DFT results

V2Nb2TiB6 in Cmmm, No. 65; r2SCAN; principal EFG component Vzz at the Ti site: 1.52 ×10²¹ V/m²; Ti-site field-gradient asymmetry parameter: 0.73; size of the Ti NMR quadrupolar coupling CQ: 9.06 MHz; highest Ti NQR frequency: 1.83 MHz; principal EFG component Vzz at the Nb site: 2.24 ×10²¹ V/m²; Nb-site field-gradient asymmetry parameter: 0.24
CrBa3S5 in P6_3/mcm, No. 193; r2SCAN; principal EFG component Vzz at the Ba site: -13.8 ×10²¹ V/m²; Ba-site field-gradient asymmetry parameter: 0.80; size of the Ba NMR quadrupolar coupling CQ: 78.7 MHz; highest Ba NQR frequency: 43.3 MHz; principal EFG component Vzz at the Cr site: -0.64 ×10²¹ V/m²; Cr-site field-gradient asymmetry parameter: 0.00
InLa2Rb3O6 in C2/m, No. 12; r2SCAN; principal EFG component Vzz at the La site: 20.7 ×10²¹ V/m²; La-site field-gradient asymmetry parameter: 0.00; size of the La NMR quadrupolar coupling CQ: 103 MHz; highest La NQR frequency: 22.1 MHz; principal EFG component Vzz at the In site: 3.79 ×10²¹ V/m²; In-site field-gradient asymmetry parameter: 0.03
PdGeSbO6 in C2/c; r2SCAN; principal EFG component Vzz at the Ge site: 4.32 ×10²¹ V/m²; Ge-site field-gradient asymmetry parameter: 0.31; size of the Ge NMR quadrupolar coupling CQ: 20.5 MHz; highest Ge NQR frequency: 3.39 MHz; principal EFG component Vzz at the Sb site: -9.60 ×10²¹ V/m²; Sb-site field-gradient asymmetry parameter: 0.88
AlGa2Zr in I-4m2, No. 119; r2SCAN; principal EFG component Vzz at the Zr site: -2.04 ×10²¹ V/m²; Zr-site field-gradient asymmetry parameter: 0.00; size of the Zr NMR quadrupolar coupling CQ: 8.69 MHz; highest Zr NQR frequency: 2.61 MHz; principal EFG component Vzz at the Al site: -1.41 ×10²¹ V/m²; Al-site field-gradient asymmetry parameter: 0.00
SrCaBr4 in P2/m; r2SCAN+rVV10; principal EFG component Vzz at the Sr site: 3.31 ×10²¹ V/m²; Sr-site field-gradient asymmetry parameter: 0.26; size of the Sr NMR quadrupolar coupling CQ: 24.4 MHz; highest Sr NQR frequency: 4.04 MHz; principal EFG component Vzz at the Ca site: 1.15 ×10²¹ V/m²; Ca-site field-gradient asymmetry parameter: 0.17
Al2Ba4NaB8O18Cl3 in P4_2nm, No. 102; r2SCAN; principal EFG component Vzz at the Na site: -1.19 ×10²¹ V/m²; Na-site field-gradient asymmetry parameter: 0.23; size of the Na NMR quadrupolar coupling CQ: 3.00 MHz; highest Na NQR frequency: 1.51 MHz; principal EFG component Vzz at the Ba site: 9.33 ×10²¹ V/m²; Ba-site field-gradient asymmetry parameter: 0.91
Rh3WTi4 in P4/mmm, No. 123; r2SCAN; principal EFG component Vzz at the W site: 28.2 ×10²¹ V/m²; W-site field-gradient asymmetry parameter: 0.00
NbCrRa2O6 in Fm-3m, No. 225; r2SCAN+U; principal EFG component Vzz at the Nb site: -0.038 ×10²¹ V/m²; Nb-site field-gradient asymmetry parameter: 0.00; size of the Nb NMR quadrupolar coupling CQ: 0.297 MHz; highest Nb NQR frequency: 0.050 MHz; principal EFG component Vzz at the O site: 4.93 ×10²¹ V/m²; O-site field-gradient asymmetry parameter: 0.01
RhRuYGe2 in I-4m2, No. 119; r2SCAN; principal EFG component Vzz at the Y site: -6.24 ×10²¹ V/m²; Y-site field-gradient asymmetry parameter: 0.00; principal EFG component Vzz at the Rh site: 1.92 ×10²¹ V/m²; Rh-site field-gradient asymmetry parameter: 0.00; principal EFG component Vzz at the Ge site: 5.06 ×10²¹ V/m²; Ge-site field-gradient asymmetry parameter: 0.75
TiCdTeO6 in P-31c, No. 163; r2SCAN; principal EFG component Vzz at the Te site: 2.00 ×10²¹ V/m²; Te-site field-gradient asymmetry parameter: 0.00; principal EFG component Vzz at the O site: 9.23 ×10²¹ V/m²; O-site field-gradient asymmetry parameter: 0.57; size of the O NMR quadrupolar coupling CQ: 5.72 MHz; highest O NQR frequency: 1.62 MHz
LaYPtAu in Amm2; r2SCAN; principal EFG component Vzz at the La site: -4.02 ×10²¹ V/m²; size of the La NMR quadrupolar coupling CQ: 20.0 MHz; highest La NQR frequency: 4.16 MHz; principal EFG component Vzz at the Y site: 2.89 ×10²¹ V/m²; Y-site field-gradient asymmetry parameter: 0.17